Task: estimate the DFT (r2SCAN) result for Hf1 La2 O5 [Pnma].
Answer: lattice thermal conductivity along the most conductive direction at 300 K (BTE, r2SCAN) 8.69 W m-1 K-1

Q: What does DFT (r2SCAN) give for orthorhombic BeSiN2 [Pna2_1] (temperature: 300)?
A: The lattice thermal conductivity along the most conductive direction at 300 K (BTE, r2SCAN) is 148.10 W m-1 K-1, the Tr(κ_L)/3 of the isotopically pure material at 300 K (BTE, r2SCAN functional) is 150.32 W m-1 K-1, the four-phonon scattering rate of heat-carrying phonons normalized to their total rate at 300 K (Boltzmann equation, r2SCAN functional) is 1.8 %, the mean free path above which phonons carry half of the heat at 300 K (Boltzmann transport, r²SCAN) is 196.7 nm, the a-axis lattice thermal conductivity at 300 K (r2SCAN, phonon BTE) is 146.31 W m-1 K-1 and the BTE-calculated b-direction phonon thermal conductivity κ_ph at 300 K in r2SCAN is 139.97 W m-1 K-1.

Task: estimate the DFT (r2SCAN) result for Cu3 Ga1 Hg1 Si1 Te8 Zn2 [P-4] (temperature: 300).
Answer: lattice thermal conductivity along the most conductive direction at 300 K (BTE, r2SCAN) 3.05 W m-1 K-1, Tr(κ_L)/3 of the isotopically pure material at 300 K (BTE, r2SCAN functional) 2.96 W m-1 K-1, four-phonon scattering rate of heat-carrying phonons normalized to their total rate at 300 K (Boltzmann equation, r2SCAN functional) 17.3 %, mean free path above which phonons carry half of the heat at 300 K (Boltzmann transport, r²SCAN) 62.7 nm, a-axis lattice thermal conductivity at 300 K (r2SCAN, phonon BTE) 3.05 W m-1 K-1 and BTE-calculated b-direction phonon thermal conductivity κ_ph at 300 K in r2SCAN 3.05 W m-1 K-1

Task: estimate the DFT (r2SCAN) result for Hf1 O8 Sn3 [Pmmm] (temperature: 300, grain: 20).
Answer: lattice thermal conductivity along the most conductive direction at 300 K (BTE, r2SCAN) 44.36 W m-1 K-1, Tr(κ_L)/3 of the isotopically pure material at 300 K (BTE, r2SCAN functional) 32.77 W m-1 K-1, four-phonon scattering rate of heat-carrying phonons normalized to their total rate at 300 K (Boltzmann equation, r2SCAN functional) 3.9 %, mean free path above which phonons carry half of the heat at 300 K (Boltzmann transport, r²SCAN) 67.0 nm, a-axis lattice thermal conductivity at 300 K (r2SCAN, phonon BTE) 24.79 W m-1 K-1 and BTE-calculated b-direction phonon thermal conductivity κ_ph at 300 K in r2SCAN 26.18 W m-1 K-1

Task: estimate the r2SCAN+rVV10 result for ordered GaSb0.75As0.25 [I-42m].
Answer: lattice thermal conductivity along the most conductive direction at 300 K (BTE, r2SCAN) 22.94 W m-1 K-1

Q: What does r2SCAN+rVV10 give for Ag3 Cd3 Ga11 Te20 [R3]?
A: The lattice thermal conductivity along the most conductive direction at 300 K (BTE, r2SCAN) is 1.00 W m-1 K-1.

Q: What does DFT (r2SCAN) give for Cs2 Se4 Zn3 [Ibam] (temperature: 300)?
A: The lattice thermal conductivity along the most conductive direction at 300 K (BTE, r2SCAN) is 1.30 W m-1 K-1, the Tr(κ_L)/3 of the isotopically pure material at 300 K (BTE, r2SCAN functional) is 1.13 W m-1 K-1, the four-phonon scattering rate of heat-carrying phonons normalized to their total rate at 300 K (Boltzmann equation, r2SCAN functional) is 13.0 %, the mean free path above which phonons carry half of the heat at 300 K (Boltzmann transport, r²SCAN) is 13.6 nm, the a-axis lattice thermal conductivity at 300 K (r2SCAN, phonon BTE) is 1.30 W m-1 K-1 and the BTE-calculated b-direction phonon thermal conductivity κ_ph at 300 K in r2SCAN is 1.24 W m-1 K-1.

Task: estimate the DFT (r2SCAN) result for LuAlO3 [Pnma].
Answer: lattice thermal conductivity along the most conductive direction at 300 K (BTE, r2SCAN) 11.55 W m-1 K-1 and lattice heat conductivity over linear thermal expansivity (λ_lat/α) at 300 K with the r2SCAN functional 1.57 MW/m

Task: estimate the r2SCAN+rVV10 result for Sn(SO4)2 [C2/c].
Answer: lattice thermal conductivity along the most conductive direction at 300 K (BTE, r2SCAN) 2.69 W m-1 K-1

Task: estimate the r2SCAN+rVV10 result for CaBi2Te4 [R-3m].
Answer: lattice thermal conductivity along the most conductive direction at 300 K (BTE, r2SCAN) 2.77 W m-1 K-1

Task: estimate the DFT (r2SCAN) result for Cs1 Te3 Y1 Zn1 [Cmcm] (temperature: 300).
Answer: lattice thermal conductivity along the most conductive direction at 300 K (BTE, r2SCAN) 1.60 W m-1 K-1, Tr(κ_L)/3 of the isotopically pure material at 300 K (BTE, r2SCAN functional) 0.99 W m-1 K-1, four-phonon scattering rate of heat-carrying phonons normalized to their total rate at 300 K (Boltzmann equation, r2SCAN functional) 14.6 %, mean free path above which phonons carry half of the heat at 300 K (Boltzmann transport, r²SCAN) 9.5 nm, a-axis lattice thermal conductivity at 300 K (r2SCAN, phonon BTE) 1.60 W m-1 K-1 and BTE-calculated b-direction phonon thermal conductivity κ_ph at 300 K in r2SCAN 0.40 W m-1 K-1

Q: What does r2SCAN+rVV10 give for Au1 Ga2 Li1 Te4 [I-42m] (temperature: 300)?
A: The lattice thermal conductivity along the most conductive direction at 300 K (BTE, r2SCAN) is 1.02 W m-1 K-1, the Tr(κ_L)/3 of the isotopically pure material at 300 K (BTE, r2SCAN functional) is 0.84 W m-1 K-1, the four-phonon scattering rate of heat-carrying phonons normalized to their total rate at 300 K (Boltzmann equation, r2SCAN functional) is 26.0 %, the mean free path above which phonons carry half of the heat at 300 K (Boltzmann transport, r²SCAN) is 8.3 nm, the a-axis lattice thermal conductivity at 300 K (r2SCAN, phonon BTE) is 1.02 W m-1 K-1 and the BTE-calculated b-direction phonon thermal conductivity κ_ph at 300 K in r2SCAN is 1.02 W m-1 K-1.

Task: estimate the DFT (r2SCAN) result for Cs2 Mg1 Sn1 Te4 [I-42m].
Answer: lattice thermal conductivity along the most conductive direction at 300 K (BTE, r2SCAN) 1.45 W m-1 K-1

Task: estimate the DFT (r2SCAN) result for Ca1 Ga10 O16 [R3m].
Answer: lattice thermal conductivity along the most conductive direction at 300 K (BTE, r2SCAN) 5.55 W m-1 K-1

Q: What does r2SCAN+rVV10 give for Ga4 Ge1 Sb2 Se1 [I-42m]?
A: The lattice thermal conductivity along the most conductive direction at 300 K (BTE, r2SCAN) is 10.28 W m-1 K-1.

Q: What does DFT (r2SCAN) give for In3GaP4 [P-43m]?
A: The lattice thermal conductivity along the most conductive direction at 300 K (BTE, r2SCAN) is 48.95 W m-1 K-1.

Q: What does DFT (r2SCAN) give for Ca1 O2 Zn1 [Pna2_1]?
A: The lattice thermal conductivity along the most conductive direction at 300 K (BTE, r2SCAN) is 7.66 W m-1 K-1.

Q: What does DFT (r2SCAN) give for Cu3Hg2Ga3Ge4Te16 [P2]?
A: The lattice thermal conductivity along the most conductive direction at 300 K (BTE, r2SCAN) is 1.50 W m-1 K-1.